At the r2SCAN meta-GGA level, Rb2V3O8 (space group P4bm) (remark: the magnetic order is undecided) shows a total magnetic moment of 1.00 μB/formula unit.
At the DFT-LDA level, Pb1 Sr1 (space group No. 221) shows a net magnetic moment of 0.00 μB/formula unit.
According to r2SCAN meta-GGA, B2 Mo5 Si1 (space group No. 140) has a magnetic moment per formula unit of 0.00 μB.
At the r2SCAN meta-GGA level, PbSiO4 (space group I41/amd) shows a net magnetic moment of 0.00 μB per formula unit.